Calculated properties

* Sr6Mn5O15 (R32): r2SCAN+U √⟨u_c²⟩ of Sr at 298 K 0.096 Å, root-mean-square displacement of strontium perpendicular to the c axis at 298 K 0.085 Å, √⟨u_c²⟩ of Mn at 298 K 0.063 Å, root-mean-square displacement of manganese perpendicular to the c axis at 298 K 0.072 Å, √⟨u_c²⟩ of O at 298 K 0.084 Å, root-mean-square displacement of oxygen perpendicular to the c axis at 298 K 0.097 Å
* Na2ZnSiO4 (Pc): r²SCAN rms vibrational amplitude of Na in the a direction at 298 K 0.128 Å, rms vibrational amplitude of Na in the b direction at 298 K 0.121 Å, √⟨u_c²⟩ of Na at 298 K 0.114 Å, rms vibrational amplitude of Zn in the a direction at 298 K 0.092 Å, rms vibrational amplitude of Zn in the b direction at 298 K 0.089 Å, √⟨u_c²⟩ of Zn at 298 K 0.088 Å
* BaHf(PO4)2 (P-3): r²SCAN √⟨u_c²⟩ of O at 298 K 0.120 Å, root-mean-square displacement of oxygen perpendicular to the c axis at 298 K 0.109 Å
* Sc3ZrO6 (P21/m): r²SCAN rms vibrational amplitude of O in the a direction at 298 K 0.067 Å, rms vibrational amplitude of O in the b direction at 298 K 0.070 Å, √⟨u_c²⟩ of O at 298 K 0.067 Å
* ScOBr (Pmmn): r2SCAN+rVV10 rms vibrational amplitude of Br in the a direction at 298 K 0.094 Å, rms vibrational amplitude of Br in the b direction at 298 K 0.204 Å, √⟨u_c²⟩ of Br at 298 K 0.103 Å
* CaMnSe2 (R-3m): r²SCAN √⟨u_c²⟩ of Ca at 298 K 0.104 Å, root-mean-square displacement of calcium perpendicular to the c axis at 298 K 0.096 Å, √⟨u_c²⟩ of Mn at 298 K 0.119 Å, root-mean-square displacement of manganese perpendicular to the c axis at 298 K 0.121 Å, √⟨u_c²⟩ of Se at 298 K 0.091 Å, root-mean-square displacement of selenium perpendicular to the c axis at 298 K 0.093 Å
* Sr2TiO4 (P21/c): r²SCAN rms vibrational amplitude of Sr in the a direction at 298 K 0.093 Å, rms vibrational amplitude of Sr in the b direction at 298 K 0.083 Å, √⟨u_c²⟩ of Sr at 298 K 0.091 Å, rms vibrational amplitude of Ti in the a direction at 298 K 0.074 Å, rms vibrational amplitude of Ti in the b direction at 298 K 0.069 Å, √⟨u_c²⟩ of Ti at 298 K 0.077 Å
* GaAl2Te3 (C2/m): r2SCAN+rVV10 rms vibrational amplitude of Ga in the a direction at 298 K 0.125 Å, rms vibrational amplitude of Ga in the b direction at 298 K 0.123 Å, √⟨u_c²⟩ of Ga at 298 K 0.125 Å, rms vibrational amplitude of Al in the a direction at 298 K 0.136 Å, rms vibrational amplitude of Al in the b direction at 298 K 0.119 Å, √⟨u_c²⟩ of Al at 298 K 0.130 Å
* Ta2Sb2S7 (Imm2): r2SCAN+rVV10 rms vibrational amplitude of S in the a direction at 298 K 0.085 Å, rms vibrational amplitude of S in the b direction at 298 K 0.092 Å, √⟨u_c²⟩ of S at 298 K 0.118 Å
* Sr2HfSnO6 (P21/c): r²SCAN rms vibrational amplitude of Sn in the a direction at 298 K 0.052 Å, rms vibrational amplitude of Sn in the b direction at 298 K 0.051 Å, √⟨u_c²⟩ of Sn at 298 K 0.051 Å, rms vibrational amplitude of O in the a direction at 298 K 0.084 Å, rms vibrational amplitude of O in the b direction at 298 K 0.089 Å, √⟨u_c²⟩ of O at 298 K 0.085 Å
* BaYSe2F (P4/mmm): r2SCAN+rVV10 √⟨u_c²⟩ of Ba at 298 K 0.115 Å, root-mean-square displacement of barium perpendicular to the c axis at 298 K 0.157 Å, √⟨u_c²⟩ of Y at 298 K 0.072 Å, root-mean-square displacement of yttrium perpendicular to the c axis at 298 K 0.083 Å, √⟨u_c²⟩ of Se at 298 K 0.157 Å, root-mean-square displacement of selenium perpendicular to the c axis at 298 K 0.108 Å
* BiCu2O4 (I41/a): r²SCAN √⟨u_c²⟩ of Bi at 298 K 0.081 Å, root-mean-square displacement of bismuth perpendicular to the c axis at 298 K 0.081 Å, √⟨u_c²⟩ of Cu at 298 K 0.062 Å, root-mean-square displacement of copper perpendicular to the c axis at 298 K 0.077 Å, √⟨u_c²⟩ of O at 298 K 0.073 Å, root-mean-square displacement of oxygen perpendicular to the c axis at 298 K 0.095 Å
* Sr3MgSi2O8 (C2/c): r²SCAN rms vibrational amplitude of Si in the a direction at 298 K 0.065 Å, rms vibrational amplitude of Si in the b direction at 298 K 0.063 Å, √⟨u_c²⟩ of Si at 298 K 0.062 Å, rms vibrational amplitude of O in the a direction at 298 K 0.104 Å, rms vibrational amplitude of O in the b direction at 298 K 0.094 Å, √⟨u_c²⟩ of O at 298 K 0.093 Å
* FeOF (Pmn21): r2SCAN+U rms vibrational amplitude of Fe in the a direction at 298 K 0.064 Å, rms vibrational amplitude of Fe in the b direction at 298 K 0.072 Å, √⟨u_c²⟩ of Fe at 298 K 0.070 Å, rms vibrational amplitude of O in the a direction at 298 K 0.071 Å, rms vibrational amplitude of O in the b direction at 298 K 0.090 Å, √⟨u_c²⟩ of O at 298 K 0.078 Å
* CaH4C4O6 (C2221): r²SCAN rms vibrational amplitude of Ca in the a direction at 298 K 0.095 Å, rms vibrational amplitude of Ca in the b direction at 298 K 0.092 Å, √⟨u_c²⟩ of Ca at 298 K 0.103 Å, rms vibrational amplitude of H in the a direction at 298 K 0.159 Å, rms vibrational amplitude of H in the b direction at 298 K 0.141 Å, √⟨u_c²⟩ of H at 298 K 0.175 Å
* CsYHgSe3 (Cmcm): r2SCAN+rVV10 rms vibrational amplitude of Cs in the a direction at 298 K 0.145 Å, rms vibrational amplitude of Cs in the b direction at 298 K 0.134 Å, √⟨u_c²⟩ of Cs at 298 K 0.178 Å, rms vibrational amplitude of Y in the a direction at 298 K 0.096 Å, rms vibrational amplitude of Y in the b direction at 298 K 0.124 Å, √⟨u_c²⟩ of Y at 298 K 0.100 Å
* Sr2AgAuO4 (C2/m): r²SCAN rms vibrational amplitude of Ag in the a direction at 298 K 0.092 Å, rms vibrational amplitude of Ag in the b direction at 298 K 0.103 Å, √⟨u_c²⟩ of Ag at 298 K 0.137 Å, rms vibrational amplitude of Sr in the a direction at 298 K 0.085 Å, rms vibrational amplitude of Sr in the b direction at 298 K 0.101 Å, √⟨u_c²⟩ of Sr at 298 K 0.090 Å
* Ti2AlC (R-3m): r²SCAN √⟨u_c²⟩ of Ti at 298 K 0.059 Å, root-mean-square displacement of titanium perpendicular to the c axis at 298 K 0.057 Å, √⟨u_c²⟩ of Al at 298 K 0.067 Å, root-mean-square displacement of aluminum perpendicular to the c axis at 298 K 0.101 Å, √⟨u_c²⟩ of C at 298 K 0.069 Å, root-mean-square displacement of carbon perpendicular to the c axis at 298 K 0.060 Å
* ScSi4B18C (C2/m): r²SCAN rms vibrational amplitude of B in the a direction at 298 K 0.059 Å, rms vibrational amplitude of B in the b direction at 298 K 0.059 Å, √⟨u_c²⟩ of B at 298 K 0.059 Å, rms vibrational amplitude of C in the a direction at 298 K 0.053 Å, rms vibrational amplitude of C in the b direction at 298 K 0.054 Å, √⟨u_c²⟩ of C at 298 K 0.053 Å
* Mn2Si(P2O7)2 (C2/c): r2SCAN+U rms vibrational amplitude of P in the a direction at 298 K 0.075 Å, rms vibrational amplitude of P in the b direction at 298 K 0.082 Å, √⟨u_c²⟩ of P at 298 K 0.075 Å, rms vibrational amplitude of O in the a direction at 298 K 0.101 Å, rms vibrational amplitude of O in the b direction at 298 K 0.109 Å, √⟨u_c²⟩ of O at 298 K 0.105 Å